DFT results

Ru<sub>5</sub>Si<sub>6</sub> (P2<sub>1</sub>) / a learned potential, on a structure that the potential relaxed and DFT didn't / MLIP-relaxed volume (no DFT relaxation) 13.57 A^3/atom / E<sub>f</sub> (MLIP energy and geometry, not DFT-relaxed) -0.525 eV/atom / MLP-predicted formation energy with respect to competing phases for a structure relaxed by the MLP only, without DFT 117 meV per atom
Ta<sub>4</sub>In<sub>2</sub>GaC<sub>2</sub> (P-6m2) / a learned potential, on a structure that the potential relaxed and DFT didn't / MLIP-relaxed volume (no DFT relaxation) 15.79 A^3/atom / E<sub>f</sub> (MLIP energy and geometry, not DFT-relaxed) -0.501 eV/atom / MLP-predicted formation energy with respect to competing phases for a structure relaxed by the MLP only, without DFT 16 meV per atom